Simulation summary

Crystal  Space group  System  observed  Functional  Theoretical band gap [eV]
BrRhTe  R3m, #160  -  -  hybrid DFT (HSE06)  1.29
CoCrCuF6  P-31c, #163  -  -  r2SCAN+U  0.83
CuSSc2  Cmcm, #63  -  -  hybrid DFT (HSE06)  0.00
NaBa4P3O  I4/mcm  -  -  hybrid DFT (HSE06)  1.47
δ-AuSn  P63/mmc, #194  -  band gap = 0 eV (B8_1, a metal, no gap)  HISS  0.00
CaO6Sc2Sn  R3, #146  -  -  TASK  5.31
BaCs2Pb2Se4  C2/m, #12  -  -  hybrid DFT (HSE06)  1.64
C2H7N3O2  P-1, #2  -  -  B3LYP  5.47
Tl2AgBrCl2  Pnma  -  -  DFT (r2SCAN)  2.94
CoNi2Se4  C2/m, #12  (001) facet, t_film = 10.6 Å  -  HSEsol  0.00
PaSn  Fm-3m, #225  spin-unpolarized  -  r2SCAN+rVV10  0.00
BeCoI4  I-4, #82  -  -  hybrid DFT (HSE06)  3.03